Simulation summary

CsNa2(CO3)2 in C2/m by r2SCAN → C–O nearest-neighbor distance 1.28 Å, Na–O nearest-neighbor distance 2.28 Å, Cs–O nearest-neighbor distance 3.23 Å
monoclinic Ti4Zn2In5 in P2/m, monoclinic by r2SCAN → shortest Zn–Zn distance 2.50 Å, Ti–Zn nearest-neighbor distance 2.72 Å, Zn–In nearest-neighbor distance 2.76 Å, shortest In–In distance 2.94 Å
tetragonal Sm2MgGe2 in P4/mbm, tetragonal by r2SCAN → shortest Ge–Ge distance 2.52 Å, Mg–Ge nearest-neighbor distance 2.94 Å, Sm–Ge nearest-neighbor distance 3.01 Å
tetragonal MgVRu2 in P4/mmm, tetragonal by r2SCAN → V–Ru nearest-neighbor distance 2.55 Å, Mg–Ru nearest-neighbor distance 2.72 Å
monoclinic C2H5N9O in P21/c, monoclinic by r²SCAN+rVV10 → H–O nearest-neighbor distance 0.98 Å, H–N nearest-neighbor distance 1.03 Å, shortest N–N distance 1.29 Å, C–N nearest-neighbor distance 1.33 Å
Co14NiPd in Amm2 by r2SCAN → shortest Co–Co distance 2.44 Å, Co–Ni nearest-neighbor distance 2.48 Å, Ni–Pd nearest-neighbor distance 2.49 Å
Ti4CBi2N in P-3m1 by r2SCAN → Ti–N nearest-neighbor distance 2.13 Å, Ti–C nearest-neighbor distance 2.17 Å, Ti–Bi nearest-neighbor distance 3.00 Å
orthorhombic TaCoPd in Cmcm, orthorhombic by r2SCAN → Ta–Co nearest-neighbor distance 2.54 Å, Co–Pd nearest-neighbor distance 2.69 Å
KPuSe2 in R-3m by r²SCAN+rVV10 → Pu–Se nearest-neighbor distance 2.94 Å, K–Se nearest-neighbor distance 3.30 Å
tetragonal LaSbOTe2 in P4/nmm, tetragonal by r²SCAN+rVV10 → La–O nearest-neighbor distance 2.42 Å, Sb–Te nearest-neighbor distance 2.76 Å
tetragonal GdTbZn2As2O2 in P4mm, tetragonal by r2SCAN → Tb–O nearest-neighbor distance 2.26 Å, Gd–O nearest-neighbor distance 2.28 Å, Zn–As nearest-neighbor distance 2.54 Å
Dion–Jacobson RbCa2Ta3O10 by r2SCAN → Ta–O nearest-neighbor distance 1.78 Å, Ca–O nearest-neighbor distance 2.50 Å, Rb–O nearest-neighbor distance 3.16 Å
monoclinic Sr5LaSe6 in C2/m, monoclinic by r²SCAN+rVV10 → La–Se nearest-neighbor distance 3.06 Å, Sr–Se nearest-neighbor distance 3.10 Å
CaMgAsBr in R-3m by r²SCAN+rVV10 → Mg–As nearest-neighbor distance 2.62 Å, Ca–Br nearest-neighbor distance 2.91 Å
tetragonal NbPd6Bi in P4/mmm, tetragonal by r2SCAN → Nb–Pd nearest-neighbor distance 2.74 Å, shortest Pd–Pd distance 2.74 Å, Pd–Bi nearest-neighbor distance 2.83 Å
Mg2Ag7Zn2 in Imm2 by r2SCAN → Ag–Zn nearest-neighbor distance 2.58 Å, Mg–Ag nearest-neighbor distance 2.77 Å
monoclinic RhGeSe4 in C2/m, monoclinic by r²SCAN+rVV10 → Rh–Se nearest-neighbor distance 2.46 Å, Ge–Se nearest-neighbor distance 2.52 Å
orthorhombic YMn6In6 in Imm2, orthorhombic by r2SCAN → shortest Mn–Mn distance 2.72 Å, Mn–In nearest-neighbor distance 2.82 Å, Y–In nearest-neighbor distance 3.19 Å
HfTi3In3 in P63/m by r2SCAN → Ti–In nearest-neighbor distance 2.81 Å, Hf–In nearest-neighbor distance 3.01 Å
monoclinic Ba2Zn(P3O9)2(O2)5 in C2/c, monoclinic by r2SCAN → shortest O–O distance 1.20 Å, P–O nearest-neighbor distance 1.47 Å, Zn–O nearest-neighbor distance 1.79 Å, Ba–O nearest-neighbor distance 2.67 Å
trigonal CsU(AsO4)2 in P-3m1, trigonal by r²SCAN+U → As–O nearest-neighbor distance 1.63 Å, U–O nearest-neighbor distance 2.13 Å, Cs–O nearest-neighbor distance 3.38 Å
tetragonal Fe2RhPt in P4/mmm, tetragonal by r2SCAN → Fe–Rh nearest-neighbor distance 2.59 Å, Fe–Pt nearest-neighbor distance 2.67 Å
hexagonal Cs5CaNi4F15 in P63/mmc, hexagonal by r²SCAN+U → Ni–F nearest-neighbor distance 2.00 Å, Ca–F nearest-neighbor distance 2.27 Å, Cs–F nearest-neighbor distance 3.05 Å
monoclinic Na2CeBiSe4 in P2/m, monoclinic by r²SCAN+rVV10 → Bi–Se nearest-neighbor distance 2.95 Å, Ce–Se nearest-neighbor distance 2.97 Å, Na–Se nearest-neighbor distance 3.01 Å